Calculated properties

* Ni3Ag in Pmm2: r²SCAN conventional cell volume (4 atoms) 49.28 Å³
* Al3NSb2 in P3m1: r²SCAN conventional cell volume (6 atoms) 135.0 Å³
* V5W2Cr in I4/mmm: MACE-MPA-0 (machine-learned potential) conventional cell volume 222.3 Å³, number of atoms in the cell 16
* trigonal Ga3BSb4 in P3m1, trigonal: GGA-PBEsol conventional cell volume (Z = 1) 205.0 Å³